First-principles data

ZrTa<sub>2</sub>Si<sub>2</sub> (No. 127) by PET-OMAD-S (machine-learned potential) -> unit cell volume (Z = 2) 162.7 Å³
SnPb3C2Ge2 (P3m1) by PET-OMAD-S (machine-learned potential) -> unit-cell volume (Z = 1) 181.4 Å³
Ta<sub>2</sub>Nb<sub>2</sub>C<sub>3</sub> (No. 166) by r2SCAN -> cell volume (hexagonal axes, 21 atoms) 259.8 Å³
Mn<sub>2</sub>TeO<sub>6</sub> (No. 149) by r²SCAN+U -> conventional cell volume (Z = 1) 101.2 Å³, volume per atom 11.24 Å³
Cs2TiCl6 (Fm-3m) by r²SCAN+rVV10 -> unit-cell volume (36 atoms) 1045 Å³
TiZn<sub>2</sub>Sn (No. 123) by r²SCAN-L -> conventional cell volume (4 atoms) 66.95 Å³, volume per atom 16.74 Å³
FeTaSe<sub>4</sub> (No. 8) by PBE+D3(BJ) -> cell volume V 236.7 Å³, number of atoms in the cell 12, volume per atom 19.72 Å³
ZnSe (P63/mmc) by LDA -> volume of the conventional unit cell (4 atoms) 86.65 Å³
Co<sub>2</sub>Mn<sub>3</sub>Fe(PO<sub>4</sub>)<sub>6</sub> (No. 1) by r²SCAN+U -> unit cell volume 421.6 Å³, number of atoms in the cell 36
LiNi<sub>3</sub>Cu<sub>3</sub>Sn (No. 38) by MACE-MPA-0 (machine-learned potential) -> conventional cell volume 202.4 Å³, number of atoms in the cell 16, volume per atom 12.65 Å³
Ta<sub>3</sub>Re<sub>2</sub>C (No. 213) by r2SCAN -> conventional cell volume 355.2 Å³, number of atoms in the cell 24, volume per atom 14.80 Å³
Ge<sub>2</sub>Sb<sub>2</sub>Te<sub>5</sub> (GST-225) (No. 8) by LDA -> cell volume V 527.7 Å³, number of atoms in the cell 18
ordered Rb<sub>0.75</sub>Na<sub>0.25</sub>F (No. 221) by AM05 -> volume of the unit cell (8 atoms) 165.5 Å³
Rb<sub>2</sub>NaTl<sub>3</sub>Br<sub>6</sub> (No. 12) by r²SCAN+rVV10 -> unit cell volume 851.3 Å³, number of atoms in the cell 24, volume per atom 35.47 Å³
Li4Ti3O8 (C2) by r2SCAN -> volume of the conventional unit cell 285.6 Å³, number of formula units Z 2
SrAu<sub>2</sub>GeO<sub>4</sub> (No. 23) by r2SCAN -> volume of the unit cell 261.3 Å³, number of atoms in the cell 16, volume per atom 16.33 Å³
L11 NiCu by SevenNet-0 (machine-learned potential) -> unit cell volume (hexagonal axes, Z = 3) 67.13 Å³
LiBaScS<sub>3</sub> (No. 63) by r2SCAN -> unit cell volume (24 atoms) 522.0 Å³
NaLaAs<sub>2</sub> (No. 63) by PBE -> unit cell volume (Z = 4) 421.4 Å³
Mo<sub>4</sub>S<sub>3</sub>Se<sub>4</sub>Te (No. 8) by PBE+D3(BJ) -> unit-cell volume 464.5 Å³, number of atoms in the cell 24
CdSnSe2 (P-4m2) by PET-MAD-S 1.6 (machine-learned potential) -> conventional cell volume (4 atoms) 133.5 Å³
alpha-elemental iron by PBE -> volume of the unit cell (2 atoms) 22.96 Å³
LuOI (lutetium oxide iodide) (No. 129) by r²SCANh -> unit cell volume 141.7 Å³, number of atoms in the cell 6
ordered ZnSe<sub>0.5</sub>S<sub>0.5</sub> (No. 160) by r2SCAN -> cell volume V (hexagonal axes, 12 atoms) 253.6 Å³
LaCo<sub>2</sub>BSi (No. 107) by SOGGA -> unit cell volume (10 atoms) 141.6 Å³
LuCuO<sub>2</sub> (No. 166) by r2SCAN -> conventional cell volume (hexagonal axes, Z = 3) 173.6 Å³
Rb<sub>2</sub>GeAs<sub>2</sub> (No. 72) by r²SCAN+rVV10 -> unit cell volume (20 atoms) 658.0 Å³
Zr<sub>2</sub>O (No. 136) by r2SCAN -> cell volume V 96.18 Å³, number of formula units Z 2
Ca<sub>3</sub>Pd<sub>2</sub>P<sub>3</sub> (No. 63) by r2SCAN -> unit-cell volume (32 atoms) 644.8 Å³, volume per atom 20.15 Å³
TaMoN (No. 129) by PBE -> cell volume (Z = 2) 74.30 Å³
SrLaTiMoO6 (Pc) by r²SCAN+U -> volume of the conventional unit cell 253.6 Å³, number of formula units Z 2
In2HfF6 (P-3m1) by r2SCAN -> unit cell volume 190.2 Å³, number of atoms in the cell 9